First-principles data

| compound | space group | method | result |
|---|---|---|---|
| Ge2 Mo1 Si2 Ti1 | C2, monoclinic | PET-OMAD-S (machine-learned potential) | cell volume V (Z = 2) 171.6 Å³ |
| Ni1 Rh3 Y2 | P6₃/mmc, hexagonal | DFT-r2SCAN | unit cell volume (Z = 2) 204.7 Å³ |
| As1 Ga1 In1 Sb1 | R3m, rhombohedral | DFT-r2SCAN | cell volume V (hexagonal axes) 347.2 Å³; number of formula units Z 3 |
| Hg2 Mg2 S5 Zn1 | R3m, rhombohedral | DFT-HSE06 | cell volume V (hexagonal axes) 702.7 Å³; number of atoms in the cell 30 |